PdPt4Zn2 (space group R-3m); r²SCAN; avg. Bader charge (Pd): 0.05 e; avg. Bader charge (Pt): -0.33 e; avg. Bader charge (Zn): 0.64 e
Ce5CmP6 (space group C2/m); HSE; calculated VBM–CBM gap: 0.00 eV
full-Heusler Co2FeGa; PBEsol+DMFT; maximum long-time d-shell magnetic moment in the paramagnetic phase: 2.600 Bohr magnetons; max. instantaneous d moment: 2.801 Bohr magnetons
Zr3SnO8 (space group I-42m), holes; HSE06 with spin–orbit coupling; Seebeck coefficient S at room temperature and doping concentration 1e+18 cm⁻³: 680 uV/K; Seebeck coefficient S at room temperature and doping concentration 1e+19 cm⁻³: 483 uV/K; Seebeck coefficient S at room temperature and doping concentration 1e+20 cm⁻³: 295 uV/K; Seebeck coefficient S at room temperature and doping concentration 1e+21 cm⁻³: 163 uV/K
Ta2Ti5 (space group I4/mmm); HSE; wavenumber of the lowest-lying optical phonon at the Brillouin zone centre (negative if imaginary): -57.88 cm-1
IrNi (space group I41/amd); PBEsol+DMFT; maximum long-time d-shell magnetic moment in the paramagnetic phase: 0.111 Bohr magnetons; max. instantaneous d moment: 1.055 Bohr magnetons; m*/m_band: 1.281
Pm-3m Ti3InN(110) on Fd-3m LuIr2(110); r2SCAN+rVV10; ideal work of separation (W_sep): 5.75 J/m2; minimum distance across the interface d_min: 2.48 Å; contact potential difference Φ(Ti3InN) − Φ(LuIr2): -1.22 eV
Ag2GaS3(010) surface (space group Cc), film thickness 17.9 Å; HSE; calculated VBM–CBM gap: 0.00 eV
H2PoZr (space group R3m); r2SCAN shifted to the HSE06 gap; calculated absorption edge offset above Eg: 0.59 eV; photon energy at which the direct absorption coefficient reaches 10 μm⁻¹: 1.07 eV; linear absorption coefficient (direct transitions, 589 nm): 34 per μm; ideal solar cell efficiency for a 0.5 μm thick absorber with direct absorption only: 7.8 %
Zr4WMn5 (space group P4/mmm); WC; density of states within about 0.2 eV of the Fermi energy: 0.878 states/eV per atom; spin polarization near the Fermi level: -37.47 %; maximum spin magnetic moment on a single atom: 0.891 Bohr magnetons
aluminum arsenide, N_i migration, -1 charge state; r²SCAN; 3D migration energy barrier Em: 1.60 eV
Li3NdSe6Y2 (space group C2/m); r²SCAN; cell volume per atom: 23.8 Å³/atom
RhVO4 (space group I41md); r²SCAN; cell volume per atom: 10.1 Å³/atom
MoNiZr2 (space group P4/mmm); r²SCAN; Zr 4d contribution to N(EF) in states per eV per Zr atom: 0.64; Mo 4d contribution to N(EF) in states per eV per Mo atom: 1.13; Ni 3d contribution to N(EF) in states per eV per Ni atom: 0.41
GaNNb2 (space group P63/mmc); r²SCAN; number of electrons in occupied 4d states per Nb atom: 3.9; centre of gravity of the occupied Nb 4d states with respect to the Fermi energy: -3.14 eV; number of electrons in occupied 4s states per Ga atom: 1.1; centre of gravity of the occupied Ga 4s states with respect to the Fermi energy: -6.80 eV; number of electrons in occupied 4p states per Ga atom: 2.1; centre of gravity of the occupied Ga 4p states with respect to the Fermi energy: -3.54 eV
Lu2MoO6 (space group I41/acd); r²SCAN; r2SCAN gap without SOC: 2.42 eV
BaRh2(P2O7)2 (space group P-1), (01-1) surface, ending in O (out of RhO) over Rh (out of RhO) and O, from the bulk band edges; r²SCAN; surface ionization potential (IP): 6.41 eV
CdPdTi (space group P4/nmm); r²SCAN; avg. Bader charge (Ti): 0.90 e; avg. Bader charge (Pd): -1.01 e; avg. Bader charge (Cd): 0.15 e
MnNiS2 (space group R-3m); GGA-PBEsol; calculated VBM–CBM gap: 0.00 eV
beta-gallium oxide, Be–In complex (Be_Ga–In_Ga); HSE; binding energy of the complex (Be_Ga^+ + In_Ga^0 → (Be_Ga-In_Ga)^+, isolated defects minus complex): 0.05 eV; binding energy of the complex (Be_Ga^0 + In_Ga^0 → (Be_Ga-In_Ga)^0, isolated defects minus complex): 0.04 eV; binding energy of the complex (Be_Ga^- + In_Ga^0 → (Be_Ga-In_Ga)^-, isolated defects minus complex): 0.08 eV
AlRu6Si2Ti3(110) surface (space group C2/m); r²SCAN; work function: 4.19 eV
AgGeY (space group F-43m); r²SCAN (remark: metallic, and in good metals electrons carry most of the heat); bulk modulus divided by modulus of rigidity: 2.58; speed of sound (longitudinal): 4.39 km s⁻¹; transverse sound velocity: 2.22 km s⁻¹; average speed of sound: 2.48 km s⁻¹; Debye temperature TD: 261 K; amorphous limit of the lattice thermal conductivity: 0.61 W m⁻¹ K⁻¹
Na2ThUN4 (space group P2/m); r²SCAN; shortest U–N bond length: 2.11 Å; shortest Th–N bond length: 2.42 Å; shortest Na–N bond length: 2.63 Å
Pd3Zr (space group Pm-3m); EAM (force field) (remark: without LO-TO splitting); highest phonon wavenumber at q = 0 (without LO–TO splitting): 211 cm-1
monoclinic niobium ditelluride (space group C2/m), 300 K; r2SCAN+rVV10; percentage ratio of third-order to harmonic forces under classical thermal sampling: 16; percent 4-phonon contribution to τ⁻¹ of heat-carrying phonons: 6; percentage of κ_lat carried by phonon coherences: 1
Pd2MnSn (space group Fm-3m); HSE06+D3; net spin moment: 1.13 Bohr magnetons per atom; vs expt.: saturation moment per atom = 1.06 μB (L21, spontaneous magnetisation at 4.2 or 5 K)
RhAs (space group Pnma); r²SCAN; average Bader volume of Rh: 15.4 Å³; average Bader volume of As: 15.9 Å³
Co5Ti4Zn (space group P4/mmm); r²SCAN; ωp: 3.09 eV; RMS Fermi velocity: 3.09 ×10⁵ m/s; product of electrical resistivity ρ and carrier mean free path λ: 17.8 ×10⁻¹⁶ Ω m²; min. plasma freq.: 0.61 eV; largest principal plasma frequency: 3.76 eV; ρλ product along the best axis: 12.1 ×10⁻¹⁶ Ω m²
4H-silicon carbide, migration of the N_C–Vac_C pair, +2 charge state, unpaired electrons: 1; HSE; Em in the (0 0 1) plane: 4.35 eV; energy of the highest saddle point for an impurity jump: 4.04 eV
Pd8Pt2Sb (space group C2/m); r²SCAN; interband part of Im ε(ω) at a photon energy of 3 eV: 11; interband part of Im ε(ω) at a photon energy of 5 eV: 5.0
AgAu2Sb (space group Pmmm); LDA; density of states within about 0.2 eV of the Fermi energy: 0.359 states/eV per atom
GaGeO3 (space group P-31m); r²SCAN; bulk modulus B: 137 GPa